Calculated properties

1. FrCrC2O6 (space group R-3): r2SCAN+U T_C 14 K, magnetic ordering temperature in the mean-field approximation 30 K, Weiss temperature 30 K, total magnon bandwidth W_mag 7.7 meV
2. BaPtTaO6 (space group P312): DFT (r2SCAN) T_C 56 K, magnetic ordering temperature in the mean-field approximation 97 K, Weiss temperature 97 K, total magnon bandwidth W_mag 90 meV
3. Sr2CaNbO6 (space group C2/m): DFT (r2SCAN) T_C 102 K, magnetic ordering temperature in the mean-field approximation 159 K, Weiss temperature 156 K, total magnon bandwidth W_mag 860 meV
4. V2PaYO8 (space group I-4m2): DFT (r2SCAN) T_C 17 K, magnetic ordering temperature in the mean-field approximation 23 K, Weiss temperature 23 K, total magnon bandwidth W_mag 10 meV, spin-wave stiffness constant D 27 meV Å², exchange stiffness A 0.14 pJ/m